Computed values

LDA run on rhombohedral S₃TiZr [R3̄, #148] finished: mean atomic volume = 18.5 Å³/atom